Computed values

| compound | symmetry | method | E above hull [meV atom⁻¹] | E_coh [eV per atom] | total density of states (TDOS) at EF [per eV per atom] | γ_bare [mJ/(mol K²)] | D_calc [g cm⁻³] | formation enthalpy with spin-orbit coupling [eV per atom] |
|---|---|---|---|---|---|---|---|---|
| tetragonal Ba3PtO5 | P4/mbm, no. 127 | DFT-r2SCAN | 88 | 5.06 | 0.74 | 15.75 | 7.08 | -2.181 |